tetragonal NbAcO₄ (I4₁/a)
functional: r2SCAN
magnetic moment per formula unit: 0.00 μB

orthorhombic HfPbS₃ (Pnma)
functional: r2SCAN
magnetic moment per formula unit: 0.00 μB

cubic SnNiMn (F-43m)
functional: MS-PBEl
magnetic moment per formula unit: 3.75 μB

rhombohedral Al₃La₂Br₁₅ (R32)
functional: r2SCAN
magnetic moment per formula unit: 0.00 μB

hexagonal SbVBi₂I₂ (P-6m2)
functional: LDA
remark: another spin order may be lower
magnetic moment per formula unit: 1.90 μB

tetragonal Ni₂GdB₂C (I4/mmm)
functional: PBEsol
magnetic moment per formula unit: 7.00 μB

tetragonal PdK₂Br₅ (I4mm)
functional: r2SCAN+rVV10
magnetic moment per formula unit: 0.00 μB

trigonal AuCu₅La₂Ba₂ (P-3m1)
functional: r2SCAN
magnetic moment per formula unit: 0.00 μB